DFT results

[r2SCAN with independent particles and HSE06's gap, at 589 nm] cubic ZrBa2PoO6 (Fm-3m, #225): birefringence at 589 nm, if that lies below the direct gap = 0.000, refractive index at 589 nm, if that lies below the direct gap = 2.25
[r2SCAN+rVV10 with independent particles and HSE06's gap, at 589 nm] Mg2HgZnS4 (I-42m): birefringence at 589 nm, if that lies below the direct gap = 0.059, refractive index at 589 nm, if that lies below the direct gap = 2.36